Computed values

rhombohedral Nb3Ti3Ge2 [No. 155] was studied in r2SCAN, where its bulk elastic modulus equals 155 GPa.
Within PBEsol, Ti2PtSi2 [Immm] is found to have a bulk elastic modulus of 179 GPa.
Tl2NiGeO5 [P1] was studied in r2SCAN+U, where its calculated density equals 7.81 g/cm^3 and its ΔE vs. competing phases equals 84 meV/atom.
Substitutional Sb on the Ge site (Sb(Ge)) in tetragonal AgGaGeS4 (AGGS) [No. 82] was studied in r2SCAN with HSE06 band edges, where its PL FWHM (300 K, hole capture, initial charge -1) equals 0.38 eV.